Simulation summary

At the mBJ level, ordered Hg0.75Mg0.125Zn0.125S0.75Se0.25 (Cm) shows a calculated E_gap of 1.17 eV.

At the r2SCAN level, U3SiN (Pm-3m) shows a calculated E_gap of 0.00 eV.

At the r2SCAN level, KTaS3 (Pm-3m) shows a calculated E_gap of 0.00 eV.

According to HSE06, Ba3HfO5 (Pmm2) has a calculated E_gap of 4.14 eV.